r2SCAN predicts that Sc₄TiTaMo₄C₁₀ (space group P3̄m1, No. 164) has a unit cell volume (Z = 1) of 220.0 Å³ and a volume per atom of 11.00 Å³.

r2SCAN predicts that IrPdGeSi (space group Pm, No. 6) has a volume of the conventional unit cell of 121.4 Å³, a number of atoms in the cell of 8 and a volume per atom of 15.17 Å³.

r2SCAN predicts that Rb3Li2AgF9 (space group P-3m1) has a conventional cell volume (Z = 1) of 223.4 Å³ and a volume per atom of 14.89 Å³.

MACE-MPA-0+D3(BJ) (machine-learned potential) gives Cd₆SeTe₅ (space group Cm, No. 8) a conventional cell volume of 816.5 Å³ and a number of atoms in the cell of 24.

r²SCAN+U gives LiMnFeO3 (space group C2221) a unit-cell volume (Z = 4) of 282.5 Å³.

HSE06+D3 gives cubic SiAs₂ a conventional cell volume (12 atoms) of 208.3 Å³.

r²SCAN+rVV10 gives SbTe₅ (space group P3̄m1, No. 164) a volume of the unit cell (12 atoms) of 378.2 Å³.

SevenNet-0 (machine-learned potential) gives C15 TaCo2 (space group Fd-3m) a conventional cell volume (Z = 8) of 305.1 Å³.

PET-MAD-S 1.6 (machine-learned potential) gives Si (space group Ia-3) a cell volume V of 293.6 Å³ and a number of atoms in the cell of 16.

r²SCAN+D3(BJ) predicts that Sc₄SSe₃Te₂ (space group R3m, No. 160) has a unit cell volume (hexagonal axes) of 764.6 Å³ and a number of formula units Z of 3.

r²SCAN+U gives Na₇Cr₂Cl₁₁ (space group C2, No. 5) a volume of the unit cell (Z = 2) of 954.8 Å³.

PBEsol predicts that AlB2-type TaB2 (space group P6/mmm) has a unit cell volume of 27.15 Å³, a number of atoms in the cell of 3 and a volume per atom of 9.050 Å³.

r2SCAN gives InAlN₂ (space group P3m1, No. 156) a unit cell volume of 103.4 Å³ and a number of formula units Z of 2.

r²SCAN+D4 gives WO₂Cl₂ (space group Pmc2₁, No. 26) a conventional cell volume (Z = 2) of 237.3 Å³ and a volume per atom of 23.73 Å³.

PBE gives terlinguaite (Hg₂OCl) a unit cell volume (32 atoms) of 701.1 Å³.

PBE gives KSmS2 (space group R-3m) a conventional cell volume (hexagonal axes) of 329.3 Å³ and a number of formula units Z of 3.

TM predicts that CsCd₂GaSe₄ (space group I4̄2m, No. 121) has a volume of the conventional unit cell (16 atoms) of 455.8 Å³ and a volume per atom of 28.49 Å³.

rev-vdW-DF2 predicts that Ga₃AlTeSe₃ (space group P3m1, No. 156) has a unit cell volume of 423.2 Å³, a number of formula units Z of 2 and a volume per atom of 26.45 Å³.

r²SCAN+rVV10 predicts that CsRbMoSe₄ (space group P2₁/m, No. 11) has a conventional cell volume (Z = 2) of 480.9 Å³.

PBEsol predicts that GeSi2N4 (space group Pm) has a unit-cell volume of 155.1 Å³ and a number of formula units Z of 2.

PBEsol predicts that rock-salt HfN (space group Fm-3m) has a cell volume (8 atoms) of 90.52 Å³ and a volume per atom of 11.32 Å³.

PET-OMat-S (machine-learned potential) gives Ti₂Ge₅C₇ (space group R3m, No. 160) a unit cell volume (hexagonal axes) of 528.1 Å³, a number of atoms in the cell of 42 and a volume per atom of 12.57 Å³.

r²SCAN+rVV10 gives RaGeS₃ (space group P2₁/c, No. 14) a cell volume V (40 atoms) of 1103 Å³.

r²SCAN+U+rVV10 gives Fr₂MnF₅ (space group C2, No. 5) a unit cell volume (Z = 4) of 621.4 Å³.

r2SCAN gives CoSi2P4 (space group C2) a volume of the unit cell of 473.2 Å³, a number of atoms in the cell of 28 and a volume per atom of 16.90 Å³.

r2SCAN predicts that LaAgZnAs₂ (space group P2/m, No. 10) has a volume of the conventional unit cell (Z = 2) of 226.9 Å³.

r2SCAN predicts that cubic perovskite RbHgF₃ has a unit cell volume of 93.55 Å³ and a number of atoms in the cell of 5.

PET-MAD-S 1.6 (machine-learned potential) gives Na₂Au₄CdS₄ (space group Ibam, No. 72) a unit cell volume (44 atoms) of 993.6 Å³.

rVV10 gives TiVI₆ (space group P3̄1m, No. 162) (remark: not the ground state) a unit cell volume (Z = 1) of 283.4 Å³ and a volume per atom of 35.43 Å³.

HSE06 predicts that CdSnP₂ chalcopyrite has a unit-cell volume of 407.8 Å³ and a number of atoms in the cell of 16.

SevenNet-0 (machine-learned potential) gives TiCoAl2 (space group I4/mmm) a cell volume V (8 atoms) of 111.7 Å³.

r2SCAN gives Li₃IrF₇ (space group Cm, No. 8) a unit-cell volume of 269.5 Å³ and a number of formula units Z of 2.